Compound	Space group	System	Theory	Remark	Result
Al5 Ga6 La3 Sc1	F222	-	r2SCAN	-	near-Fermi-level density of states (DOS, window half-width ≈ 0.4 eV) 0.430 states/eV per atom
Ba2 Nb5 O9	P4/mmm	-	WC	-	near-Fermi-level density of states (DOS, window half-width ≈ 0.4 eV) 0.210 states/eV per atom
Co3 Pd1	P4/mmm	neutral Co-on-Pd antisite defect (Co_Pd), cell size N_atoms = 32	r2SCAN	-	near-Fermi-level density of states (DOS, window half-width ≈ 0.4 eV) 0.802 states/eV per atom; spin polarization near E_F -66.35 %; total magnetization of the cell 50.04 μB; maximum local spin moment 2.083 μB
Nb10Ga3Sn3	P1	-	r2SCAN-L	-	near-Fermi-level density of states (DOS, window half-width ≈ 0.4 eV) 0.635 states/eV per atom
Cu2 Sn1 Te3	Cm	Cd-for-Cu substitution (Cd_Cu), on 1 of 10 sublattice sites	HSE06	-	near-Fermi-level density of states (DOS, window half-width ≈ 0.4 eV) 0.227 states/eV per atom
Ag1 Ga1 Sc2	P4/mmm	neutral Ga-site vacancy (V_Ga), cell size N_atoms = 32	PBEsol	-	near-Fermi-level density of states (DOS, window half-width ≈ 0.4 eV) 0.844 states/eV per atom
Co2 Ir2 Rh1	P4/m	(1,1) superlattice	PBEsol+SOC	-	near-Fermi-level density of states (DOS, window half-width ≈ 0.4 eV) 1.417 states/eV per atom; maximum local spin moment 1.249 μB; largest orbital moment magnitude on any atom 0.079 μB
W2Re2S7Te	Pm	-	r2SCAN+rVV10	-	near-Fermi-level density of states (DOS, window half-width ≈ 0.4 eV) 0.447 states/eV per atom
C2 Mo1 Nb1	P-62m	-	r2SCAN+D3(BJ)-ATM	doubtful: the average over energy may be far from the value at the Fermi level itself, and can even change the other way	near-Fermi-level density of states (DOS, window half-width ≈ 0.4 eV) 0.547 states/eV per atom
Ge1 Hf4 In1 N2	P-6m2	neutral N-site vacancy (V_N), cell size N_atoms = 32	vdW-DF3-opt2	-	near-Fermi-level density of states (DOS, window half-width ≈ 0.4 eV) 0.455 states/eV per atom
Ge3 Sc1	Cmcm	-	r2SCAN+SOC	-	near-Fermi-level density of states (DOS, window half-width ≈ 0.4 eV) 0.324 states/eV per atom
B2 CoGa	Pm-3m	Sn-for-Co substitution (Sn_Co), on 1 of 16 sublattice sites	r2SCAN+rVV10	-	near-Fermi-level density of states (DOS, window half-width ≈ 0.4 eV) 0.411 states/eV per atom; spin polarization near E_F 5.27 %; total magnetization of the cell 9.638 μB; maximum local spin moment 0.844 μB
Au3 Cu1 In2	P4mm	Pb-for-In substitution (Pb_In) (next to 6 Au and 4 Cu), on 1 of 8 sublattice sites	r2SCAN	-	near-Fermi-level density of states (DOS, window half-width ≈ 0.4 eV) 0.303 states/eV per atom
Co1 In5 La1	P4/mmm	Pd-for-Co substitution (Pd_Co), on 1 of 4 sublattice sites	PBEsol	-	near-Fermi-level density of states (DOS, window half-width ≈ 0.4 eV) 0.471 states/eV per atom
Ge1 Ir4 Si3 Y2	P-4m2	neutral Ir-site vacancy (V_Ir) (site 2 of 3), cell size N_atoms = 30	r2SCAN+SOC	-	near-Fermi-level density of states (DOS, window half-width ≈ 0.4 eV) 0.455 states/eV per atom
Sc3Pd2NiSn3	P-62m	neutral Sn-on-Pd antisite, 27-atom cell	BEEF-vdW	-	near-Fermi-level density of states (DOS, window half-width ≈ 0.4 eV) 0.504 states/eV per atom
Ca1 In2 Pd4 Sr1	P-6m2	neutral Sr-site vacancy (V_Sr), cell size N_atoms = 32	HSE06	-	near-Fermi-level density of states (DOS, window half-width ≈ 0.4 eV) 0.390 states/eV per atom
As1 Pd5	C2/m	-	PBEsol	-	near-Fermi-level density of states (DOS, window half-width ≈ 0.4 eV) 0.680 states/eV per atom
Mg6 Sn3 Sr2	P-62m	-	HSE06	-	near-Fermi-level density of states (DOS, window half-width ≈ 0.4 eV) 0.260 states/eV per atom
Chevrel phase CaMo6S8	-	Se-for-S substitution (Se_S) (next to 1 Ca and 3 Mo), on 1 of 16 sublattice sites	SCAN+rVV10	-	near-Fermi-level density of states (DOS, window half-width ≈ 0.4 eV) 0.500 states/eV per atom
Zn3N2	C2/m	-	PBEsol	-	near-Fermi-level density of states (DOS, window half-width ≈ 0.4 eV) 0.033 states/eV per atom
In4 N1 Sb3	P-43m	-	r2SCAN	-	near-Fermi-level density of states (DOS, window half-width ≈ 0.4 eV) 0.360 states/eV per atom; ΔH_mix relative to InSb (F-43m) and InN (F-43m) 216.6 meV/atom
In3 N2 P1 Sc6	C2/m	-	PBEsol	-	near-Fermi-level density of states (DOS, window half-width ≈ 0.4 eV) 0.461 states/eV per atom; modulus of rigidity (Hill average) 56.37 GPa; Hill-averaged Young's modulus 140.7 GPa; maximum phonon frequency at Γ (simulation cell) 455.6 cm-1; ΔH_mix relative to Sc2InN (R-3m) and Sc2InP (R-3m) 29.05 meV/atom; Poisson's ratio (Hill) 0.248
TaTiNb16	C2/m	-	r2SCAN	-	near-Fermi-level density of states (DOS, window half-width ≈ 0.4 eV) 1.359 states/eV per atom